Calculated properties

Task: estimate the r2SCAN+rVV10 result for the (110) surface of iron trialuminide (FeAl₃) in P4₂/mnm (without spin polarization) (remark: may be polar).
Answer: surface formation energy 2.2 J m⁻²

Q: What does r2SCAN with HSE06 band edges give for a RuTa gate electrode on SiO₂ (remark: a learned potential made the glass; doubtful)?
A: The p-type Schottky barrier height is 5.096 eV.

Q: What does r2SCAN+rVV10 give for C₁₀H₁₂S₄ in P1̄?
A: The centroid of the C-projected phonon DOS is 775 1/cm, the centroid of the H-projected phonon DOS is 1613 1/cm and the centroid of the S-projected phonon DOS is 307 1/cm.

Task: estimate the DFT (PBEsol) result for Ba₂AuAg₃Ge₄ in P4̄m2 (at the lattice parameters of Ba₂AuAg₃Sn₄).
Answer: calculated bandgap 0.0 eV